{"compound": "Ca2Cu2Ag", "space_group": "P4/mbm", "method": "r2SCAN", "wavelength of the reflectance dip [nm]": 600, "dip reflectance [%]": 67}
{"compound": "Ca12Cu6Ga", "space_group": "Im-3", "method": "r2SCAN", "wavelength of the reflectance dip [nm]": 660, "dip reflectance [%]": 60}
{"compound": "La-Sc-Pd-Zn compound LaScPd2Zn2", "space_group": "P-3m1, no. 164", "method": "r2SCAN", "wavelength of the reflectance dip [nm]": 480, "dip reflectance [%]": 41}
{"compound": "lutetium thallium carbide (Lu3TlC)", "space_group": "Pm-3m, no. 221", "method": "r2SCAN", "wavelength of the reflectance dip [nm]": 450, "dip reflectance [%]": 41}
{"compound": "strontium lanthanum indium oxide (Sr2LaInO)", "space_group": "P4/mmm, no. 123", "method": "r²SCAN+rVV10", "wavelength of the reflectance dip [nm]": 410, "dip reflectance [%]": 36}
{"compound": "lanthanum platinum phosphide (La3Pt2P4)", "space_group": "C2/m, no. 12", "method": "r2SCAN", "wavelength of the reflectance dip [nm]": 430, "dip reflectance [%]": 38}
{"compound": "Lu-Rh-Ir compound Lu2RhIr", "space_group": "Fm-3m, no. 225", "method": "r2SCAN", "wavelength of the reflectance dip [nm]": 440, "dip reflectance [%]": 24}
{"compound": "Hf6Ga2Al", "space_group": "P-62m", "method": "r2SCAN", "wavelength of the reflectance dip [nm]": 620, "dip reflectance [%]": 51}
{"compound": "barium nickel phosphide (BaNi2P2)", "space_group": "I4/mmm, no. 139", "method": "r2SCAN", "wavelength of the reflectance dip [nm]": 550, "dip reflectance [%]": 28}
{"compound": "ordered W0.25Mo0.75TeS", "space_group": "P-6m2, no. 187", "method": "r²SCAN+rVV10", "wavelength of the reflectance dip [nm]": 420, "dip reflectance [%]": 40}
{"compound": "Rh-Zr-In compound Rh2ZrIn", "space_group": "Fm-3m, no. 225", "method": "r2SCAN", "wavelength of the reflectance dip [nm]": 570, "dip reflectance [%]": 36}
{"compound": "rubidium hexaboride (RbB6)", "space_group": "Pm-3m, no. 221", "method": "r2SCAN", "wavelength of the reflectance dip [nm]": 580, "dip reflectance [%]": 0.0}